{"compound": "Cs2TiOF4", "space_group": "P4mm", "method": "r²SCAN", "net moment [μB/formula unit]": 0.00}
{"compound": "magnesium vanadium gallium oxide MgVGaO4", "space_group": "Imma", "method": "GGA-PBEsol", "remark": "other calculations of this phase find no net moment", "magnetic moment per formula unit [μB]": 1.99}
{"compound": "calcium tin selenide Ca3SnSe4", "space_group": "P4/mmm", "method": "r²SCAN", "magnetic moment [μB per formula unit]": 0.00}
{"compound": "barium lead chloride BaPb2Cl6", "space_group": "P31m", "method": "vdW-DF-cx", "total magnetic moment [μB per formula unit]": 0.00}